DFT results

crystal	symmetry	theory	remark	total magnetic moment [μB/formula unit]
CrZrHf2N4	Pmmm, orthorhombic	r2SCAN	another spin order may be lower	2.89
Au2BaP4	Fddd, orthorhombic	r2SCAN+rVV10	-	0.00
TiBeLiF7	R3, rhombohedral	r2SCAN+U	-	0.00
TiHf2VO8	P2	SCAN	another spin order may be lower	1.00